With r2SCAN meta-GGA, we obtain for K₃GeO₃(NH₂) [P-1, no. 2] a mean phonon frequency (K) of 133 cm-1, a mean phonon frequency (Ge) of 278 cm-1, a mean phonon frequency (O) of 381 cm-1, a mean phonon frequency (N) of 506 cm-1 and a mean phonon frequency (H) of 1695 cm-1.

Calculations on Ag2Al2Te3S [C2] with r2SCAN+rVV10 yield an elastic constant (C11) of 77.8 GPa, an elastic constant (C12) of 46.1 GPa, an elastic constant (C13) of 35.9 GPa, an elastic constant (C22) of 71.4 GPa, an elastic constant (C23) of 44.7 GPa and an elastic constant (C33) of 66.2 GPa.

Calculations on F_S in ordered SiSe₁.₅S₀.₅ [Cm, no. 8] with r2SCAN+rVV10 with HSE06 band edges yield a transition level above valence band (+1/0) of 1.01 eV, a transition level below conduction band (+1/0) of 1.88 eV, a transition level above valence band (0/-1) of 1.97 eV and a transition level below conduction band (0/-1) of 0.92 eV.

Calculations on Pb2ScPaS6 [R3] with HSE06 hybrid DFT yield a calculated least direct gap of 2.66 eV, a calculated band gap with spin-orbit coupling of 2.23 eV and a calculated least direct gap with spin-orbit coupling of 2.44 eV.

With HSE06 hybrid DFT, we obtain for the (0 1 1) surface of RuSbAs [Pmn2₁, no. 31] (terminated by a half-occupied layer of Sb over As, from the bulk band edges) a surface electron affinity of 4.8 eV.

With PET-OMAD-S (machine-learned potential), we obtain for neutral V_Cu in Ag₃CuI₄ [I-42m, no. 121] (32 atoms per supercell, pure elements as reference) a formation energy of -0.1 eV.

With HSE06+D3(BJ), we obtain for VS3 [P-1] (+1.5% shear strain between [100] and [010]) a magnetic moment of 0.0 μB/atom.

Calculations on the (0 0 1) surface of Mg₃WN₃ [Cmcm, no. 63] (thickness t = 4.4 Å) with HSE06 hybrid DFT yield a surface electron affinity of 2.5 eV.

With r2SCAN+rVV10, we obtain for nickel diantimonide (110) deposited on barium tungstate (001) (remark: this method failed a lab check: work of separation) a work of separation of 0.432 J/m².

Calculations on neutral V_Se (site 4 of 4) in Ta₂NbMoSe₈ [Imm2, no. 44] (24-atom simulation cell) with r2SCAN meta-GGA yield a density of states within about 0.4 eV of the Fermi level of 0.441 states/eV per atom.

Experiment gives FeF2 (amorphous) a saturation moment per atom of 1.3 μB (film, approximate; saturated at high field, below 21 K, magnetization). Calculations on rutile FeF₂ [P4₂/mnm, no. 136] with r2SCAN+D4 (remark: in its own antiferromagnetic order) yield a magnetic moment of 0.0 μB/atom.

With B3LYP, we obtain for ordered MoS₀.₅Se₁.₂₅Te₀.₂₅ [P3m1, no. 156] a calculated widest gap near the Fermi level of 0.898 eV and a calculated gap between filled and empty levels of 0.898 eV.

With PET-OMAD-S (machine-learned potential), we obtain for pyroxene-type BiGaO₃ ((010) in-plane biaxial strain of +1.5%) a volume of 14 Å³/atom.

With r2SCAN meta-GGA, we obtain for Mg₄TiZn₅ [P4/mmm, no. 123] a calculated band gap of 0.0 eV.

Calculations on Sn₂Sb₂Te₄Se [Cm, no. 8] with MACE-MPA-0 (machine-learned potential) yield a highest zone-centre vibration of the computed cell of 148.6 cm⁻¹ and an energy of mixing from Sn2Sb2Se5 and Sn2Sb2Te5 in the Cm structure of 10.34 meV/atom.

Calculations on Sc₇Rh₂Se₂ [Imm2, no. 44] with vdW-DF3-opt2 (remark: doubtful: it includes the strain energy of another functional's geometry) yield a formation energy of -1.0 eV/atom.

Calculations on K₂Fe₂(SO₄)₃ [P2₁2₁2₁, no. 19] with r2SCAN+U yield a gap slope with pressure of -102 meV/GPa, a calculated gap slope with log volume of 5.14 eV, a calculated least direct gap slope with log volume of 5.17 eV, a log moment slope with log volume of 0.02 and a hydrostatic bulk modulus of 50.4 GPa.

With r2SCAN+U, we obtain for Ba2VO4 [P21/c] an electron effective mass of 9.80 m_e.

With r2SCAN+rVV10 shifted to the HSE06 gap, we obtain for LiScCl₄ [P2/m, no. 10] a refractive index at long wavelengths of 1.81, an electronic permittivity of 3.29, a refractive index at 589 nm of 1.85, a birefringence at long wavelengths of 0.088, a birefringence at 589 nm of 0.100 and a Abbe number of 31.

With DFT-LDA, we obtain for KIBr2 [R-3m] a lowest optical phonon at the zone centre (negative if imaginary) of 63.73 cm⁻¹.

Experiment gives TiSi2 on Si a Schottky barrier for electrons of 0.58 eV (n-type) and a Schottky barrier for holes of 0.52 eV (single crystal, p-type, I-V). Calculations on TiSi2 on Si(001) with r2SCAN with HSE06 band edges yield an electron barrier of 0.450 eV and a hole barrier of 0.669 eV.

With HSE06+BSE, we obtain for Fr2KGaCl6 [Fm-3m] a binding energy of the lowest direct exciton of 1.333 eV, an energy of the lowest bright exciton of 4.023 eV, an onset of strong absorption (10 per μm) of 3.897 eV, a reflectance at 589 nm of 8.498 % and a refractive index at 589 nm of 1.823.

Calculations on Sr₂MnSbSe₅ [Cmc2₁, no. 36] with r2SCAN+rVV10 yield a sizes of spin moments (with spin-orbit coupling, Mn) of 3.89 μB and a net spin moment (with spin-orbit coupling) of 4.07 μB per formula unit.

With r2SCAN meta-GGA, we obtain for InCr5Se8 [C2/m] an elastic constant (C46) of 8.4 GPa.